Simulation summary

[DFT (r2SCAN)] ClO4Y3 (space group #63): formation energy per atom = -3.70 eV atom⁻¹